Calculated properties

tetragonal Mn2RhIr (I4/mmm) / r2SCAN with spin–orbit coupling / m_L(Mn) with spins along the c direction 0.030 μ_B / orbital magnetic moment of manganese with spins along the a axis 0.042 μ_B
Ba2CaAlSi2 (Ibam) / r2SCAN meta-GGA / Weiss temperature 112 K